Task: estimate the r²SCAN + spin-orbit coupling result for holes in Ge2 Mg1 O5 in P1̄.
Answer: highest power factor over relaxation time (300 K) 9.9 ×10¹⁰ W/(m K² s), highest power factor over relaxation time (600 K) 14 ×10¹⁰ W/(m K² s) and highest power factor over relaxation time (900 K) 16 ×10¹⁰ W/(m K² s)